Within r²SCAN, harmonic, at constant volume, cubic Hf4BN3 (Pm-3m, cubic) is found to have a C_V(298 K) from r2SCAN harmonic phonons of 156.0 J/(mol K).
Within PBEsol+DMFT, tetragonal ZrNb2N (P4/nmm, tetragonal) is found to have an electronic specific heat coefficient C_el/T of 5.624 mJ/(mol K²).